Simulation summary

- Sn3AgAu3 (Cm), biaxially strained by +0.5% in the (100) plane: PBEsol density of states within about 0.2 eV of the Fermi level 0.363 states/eV per atom, energy relative to the unstrained cell 0.280 meV/atom, mean in-plane stress, positive in tension 0.455 GPa
- Ag8Ni (I4/mmm): PBEsol (remark: doubtful: the k-mesh, or the interpolation on it, may be too coarse) density of states within about 0.2 eV of the Fermi level 0.333 states/eV per atom
- TaTiW6 (P4/mmm): LAK (remark: doubtful) density of states within about 0.2 eV of the Fermi level 0.631 states/eV per atom
- Nb2Ti2CN3 (P4mm): WC density of states within about 0.2 eV of the Fermi level 0.418 states/eV per atom
- Pd8CuCo (Cmmm): HSE06 density of states within about 0.2 eV of the Fermi level 0.507 states/eV per atom, spin polarisation near the Fermi level -62.16 %, largest spin moment on one atom 2.555 μB
- Au5PtMnFe (Pmm2): PBEsol density of states within about 0.2 eV of the Fermi level 0.652 states/eV per atom, spin polarisation near the Fermi level -56.74 %, shear modulus (Hill average) 36.39 GPa, Young's modulus (Hill average) 101.9 GPa, largest spin moment on one atom 3.870 μB, Poisson's ratio (Hill average) 0.400
- PbGa8 (I4/mmm): r2SCAN+SOC (remark: doubtful) density of states within about 0.2 eV of the Fermi level 0.395 states/eV per atom
- CuPd (R-3m): SCAN density of states within about 0.2 eV of the Fermi level 0.446 states/eV per atom, mean Fermi velocity 6.614 10⁵ m/s, energy relative to the CsCl type structure 33.46 meV/atom
- ReW2TaP4 (P-6m2): PBEsol density of states within about 0.2 eV of the Fermi level 0.456 states/eV per atom, shear modulus (Hill average) 130.4 GPa, Young's modulus (Hill average) 333.0 GPa, elastic constant C11 346.9 GPa, elastic constant C12 160.0 GPa, elastic constant C13 191.8 GPa
- Ni7Pd3 (C2/m): HSE03 density of states within about 0.2 eV of the Fermi level 0.350 states/eV per atom, spin polarisation near the Fermi level -42.29 %, largest spin moment on one atom 1.186 μB
- PbGe2 (Imm2): r2SCAN+SOC density of states within about 0.2 eV of the Fermi level 0.096 states/eV per atom
- AlNi2Nb (P4/mmm), at the lattice parameters of NbPd2Al: PBEsol density of states within about 0.2 eV of the Fermi level 0.871 states/eV per atom, mean Fermi velocity 3.659 10⁵ m/s, shear modulus (Hill average) 51.93 GPa, Young's modulus (Hill average) 130.5 GPa, elastic constant C11 163.8 GPa, elastic constant C12 52.35 GPa
- Sb3Al2N5 (I-4m2), at the lattice parameters of In3Al2N5: r²SCAN density of states within about 0.2 eV of the Fermi level 0.355 states/eV per atom
- Sn3Ag2Au4 (C2/m): HSE06 density of states within about 0.2 eV of the Fermi level 0.259 states/eV per atom
- MoIr3 (P63/mmc), +3% uniaxial strain along [1-100], other dimensions held: LDA density of states within about 0.2 eV of the Fermi level 0.643 states/eV per atom
- ScMg2O4 (I4/mmm): PBEsol density of states within about 0.2 eV of the Fermi level 0.759 states/eV per atom